Computed values

Task: estimate the PET-OMat-S (machine-learned potential) result for Sc$_{2}$Cu$_{11}$AuIn$_{2}$ (I4/mmm, No. 139).
Answer: average volume per atom 14.7 Å3/atom

Q: What does r2SCAN+U+rVV10 give for Tl$_{2}$CdMnCl$_{6}$ (R-3, No. 148)?
A: The E$_{hull}$ is 25 meV atom⁻¹, the density ρ is 5.09 g/cm3 and the energy of formation including the spin-orbit interaction is -1.333 eV/atom.

Task: estimate the DFT (LDA) result for Sc$_{3}$As$_{2}$Se (P6$_{3}$/mmc, No. 194) (+3% uniaxial strain along [0001]).
Answer: density of electronic states g(E) within roughly 0.4 eV on either side of the Fermi level 0.351 states/eV per atom

Q: What does DFT-r2SCAN give for Sr$_{2}$Pt$_{3}$CuGe$_{4}$ (P-4m2, No. 115)?
A: The absorptive part of the interband relative permittivity at 0.5 eV is 56, the absorptive part of the interband relative permittivity at 0.75 eV is 50, the absorptive part of the interband relative permittivity at 1 eV is 36, the absorptive part of the interband relative permittivity at 1.25 eV is 21, the absorptive part of the interband relative permittivity at 1.5 eV is 18 and the absorptive part of the interband relative permittivity at 2 eV is 13.